When Co1 Nb1 Si1 (P4/nmm, No. 129) is calculated with DFT-r2SCAN, the Co quadrupolar coupling magnitude is 14.0 MHz, the highest nuclear quadrupole resonance frequency of cobalt is 3.00 MHz, the principal component of the electric field gradient at the silicon site is -0.15 ×10²¹ V/m² and the silicon electric field gradient (EFG) asymmetry parameter is 0.00. When Ba1 N2 Zr1 (I4̄2d, No. 122) is calculated with PET-MAD-S 1.6 (machine-learned potential), the Hill-averaged shear modulus G_H is 26.10 GPa, the polycrystalline Young's modulus (Hill) is 71.13 GPa, the stiffness matrix element C11 is 184.5 GPa, the stiffness matrix element C12 is 64.27 GPa, the stiffness matrix element C13 is 73.42 GPa and the stiffness matrix element C33 is 76.28 GPa. When Ca1 Cd1 H1 P1 (P6₃mc, No. 186) is calculated with DFT-HSE06, the computed lowest direct band-gap energy E_dir is 2.421 eV. When Cu1 Sb2 Yb1 (P4/nmm, No. 129) is calculated with DFT-r2SCAN, the intensity reflection coefficient at 450 nm is 36 %, the intensity reflection coefficient at 550 nm is 38 %, the intensity reflection coefficient at 633 nm is 58 % and the intensity reflection coefficient at 650 nm is 59 %. We ran r²SCAN+rVV10 on Ga1 Hf1 O6 Sb1 (P4₂nm, No. 102) and found that its E_f is -2.50 eV atom⁻¹. When ilmenite lithium niobate is calculated with DD-RSH-CAM with spin-orbit coupling, the computed DD-RSH-CAM E_g(min. direct) − E_g(fundamental) is 0.00 eV. We ran DFT-r2SCAN on Ca1 Mg2 Sn2 Zn2 (R3̄m, No. 166) and found that its volume is 22.5 Å³ per atom. We ran DFT (LDA) on Ag1 Ba1 Bi1 Sr1 (F4̄3m, No. 216) and found that its Hill-averaged shear modulus G_H is 19.99 GPa, its polycrystalline Young's modulus (Hill) is 50.94 GPa, its stiffness matrix element C11 is 66.31 GPa, its stiffness matrix element C12 is 23.22 GPa, its stiffness matrix element C44 is 19.02 GPa and its Poisson's ratio (Voigt–Reuss–Hill average) is 0.274. When Ca1 Cl6 Cs1 Sb1 (P312, No. 149) is calculated with MS2 (remark: doubtful: it includes the strain energy of another functional's geometry), the E_f is -1.78 eV atom⁻¹. We ran r²SCAN+rVV10 on Cu1 K2 S4 V1 (Fddd, No. 70) and found that its energy above the convex hull is 0.0 meV per atom, its cohesion energy is 4.10 eV atom⁻¹ and its mass density is 2.78 g/cc. When Co2 Ge2 Th1 (I4/mmm, No. 139) is calculated with DFT-r2SCAN, the unsigned on-site spin magnetic moment (Co, w/ SOC) is 1.03 μB and the total spin magnetic moment with spin-orbit coupling is 1.90 μB per formula unit. We ran DFT-r2SCAN on Hf2 Ni1 Rh1 (P2₁/m, No. 11) and found that its partial DOS of Hf 5d states at E_F per eV and Hf atom is 0.73, its partial DOS of Ni 3d states at E_F per eV and Ni atom is 0.29 and its partial DOS of Rh 4d states at E_F per eV and Rh atom is 0.20. When Ge1 Mn1 Zn1 (F4̄3m, No. 216) (double counting: fixed, bands: pbesol, kelvin: 600) is calculated with PBEsol+DMFT at 600 K with a fixed double counting, paramagnetic, the charge gap of the paramagnetic DMFT solution is 0.0 eV, the largest long-lived local moment of the paramagnet along a single axis from dynamical mean-field theory is 2.96 μB and the largest equal-time local moment along one axis in DMFT is 3.21 μB. We ran evGW0@r²SCAN on Hg1 S4 Zn3 (P3m1, No. 156) (+1% biaxial strain in the (0001) plane) and found that its computed lowest direct band-gap energy E_dir is 2.056 eV. When Ag1 K2 Pu2 S6 (C2/m, No. 12) is calculated with r²SCAN+rVV10, the μ_0M_s is 0.27 T. When Ba1 Ga3 Ni1 (I4mm, No. 107) is calculated with DFT-r2SCAN, the partial DOS of Ba 5d states at E_F per eV and Ba atom is 0.53, the partial DOS of Ni 3d states at E_F per eV and Ni atom is 0.66, the partial DOS of Ga 4s states at E_F per eV and Ga atom is 0.050 and the partial DOS of Ga 4p states at E_F per eV and Ga atom is 0.42. We ran HSE06+SOC on positive charge carriers (holes) in Ag2 Mg1 P2 S6 (C2/c, No. 15) and found that its highest power factor normalised by the relaxation time at 300 K is 14 ×10¹⁰ W/(m K² s), its highest power factor normalised by the relaxation time at 600 K is 32 ×10¹⁰ W/(m K² s) and its highest power factor normalised by the relaxation time at 900 K is 42 ×10¹⁰ W/(m K² s). When Hf1 Ir1 Pd1 Zn1 (I4̄m2, No. 119) is calculated with DFT-r2SCAN, the E_f is -0.77 eV atom⁻¹. We ran DFT-PBEsol on Ga2Sb2TeS3Se2 (P1) (on the lattice of Ga2Al2TeS3Se2) and found that its wavenumber of the lowest-lying optical phonon at the Brillouin zone centre (negative if imaginary) is 30.99 cm-1. We ran r²SCAN+rVV10 with HSE06 band edges on the Liᵢ defect in F7 P1 Sn1 (P1, No. 1) (in the growth that favours it most) (remark: further charges may be stable) and found that its E_form (E_F at midgap) is 0.61 eV. When Ca1 Hf2 P3 (P3̄m1, No. 164) is calculated with DFT-r2SCAN, the E_f is -1.45 eV atom⁻¹. Experimentally, P4O10 (R3c) has a formation enthalpy of -2984 kJ/mol (hexagonal, 298.15 K, relative to white P). When hexagonal phosphorus pentoxide (R3c, No. 161) is calculated with BEEF-vdW, the E_f is -1.90 eV atom⁻¹. When B2 Ba1 Hf1 O6 (R3̄, No. 148) is calculated with DFT-PBEsol, the wavenumber of the lowest-lying optical phonon at the Brillouin zone centre (negative if imaginary) is 72.60 cm-1, the average electronic part of the relative permittivity is 3.448, the n_∞ (orientational average) is 1.857 and the n_e − n_o is -0.149. We ran r²SCAN+U on Fe1 O6 Sb1 Ti1 (P4₂nm, No. 102) and found that its unsigned on-site spin magnetic moment (Fe, w/ SOC) is 4.04 μB.